First-principles data

hexagonal VSi2 by r2SCAN+rVV10 → V spin moment 0.17 Bohr magnetons